Calculations on Li3VS3Se (R3m) with r2SCAN yield a conventional cell volume (hexagonal axes) of 643.2 Å³, a number of formula units Z of 3 and a volume per atom of 26.80 Å³.